Computed values

Hf2Rh2BiAs [P-4m2] by r²SCAN → theoretical density 11.70 g/cm3, energy of cohesion 5.66 eV atom⁻¹
PbIn2S4 [Pnma] by r²SCAN → theoretical density 5.93 g/cm3, energy above the convex hull of competing phases -4 meV atom⁻¹, energy of cohesion 3.52 eV atom⁻¹ [measured: PbIn2S4 (monoclinic): density = 5.5 g/cm³]